Simulation summary

Mg3Rh2Cu [Cmmm, #65], compare: elements | RPBE | RPBE band gap 0.00 eV